According to r2SCAN meta-GGA, PdMnO₄ [I4₁md] has a unit cell volume of 236.9 Å³, a number of atoms in the cell of 24 and a volume per atom of 9.870 Å³.
According to MACE-MPA-0 (machine-learned potential), FeTiAs [P-62m] has a unit cell volume (9 atoms) of 121.5 Å³.
At the DFT (PBEsol) level, CoNiSe₄ [P2₁/c] shows a unit cell volume (Z = 2) of 193.3 Å³.
At the DFT (PBEsol) level, LiLuSTe [R-3m] shows a unit cell volume (hexagonal axes, 24 atoms) of 558.5 Å³.
According to r2SCAN meta-GGA, IrHfGe [Pnma] has a unit cell volume (12 atoms) of 197.2 Å³.
According to r2SCAN meta-GGA, PtNiCoHf [Pmmm] has a unit cell volume of 55.36 Å³, a number of formula units Z of 1 and a volume per atom of 13.84 Å³.
According to DFT (PBEsol), Sn₂Zr₆C [Fm-3m] has a unit cell volume (36 atoms) of 715.7 Å³.
According to HSE06 hybrid DFT, ZnHgMg₄Te₆ [P3m1] (remark: doubtful: two programs disagree under PBEsol) has a unit cell volume of 399.1 Å³ and a number of atoms in the cell of 12.
According to HSE06 hybrid DFT, half-Heusler NiYSb has a unit cell volume (12 atoms) of 252.1 Å³ and a volume per atom of 21.01 Å³.
At the MACE-MPA-0 (machine-learned potential) level, corundum-type Ti2O3 [R-3c] shows a unit cell volume (hexagonal axes) of 316.8 Å³ and a number of formula units Z of 6.
At the r2SCAN meta-GGA level, NiRuSr₂Si₂ [P-4m2] shows a unit cell volume of 144.3 Å³ and a number of atoms in the cell of 6.
At the HSEsol level, RbPSe6 [Pca21] shows a unit cell volume of 920.6 Å³ and a number of formula units Z of 4.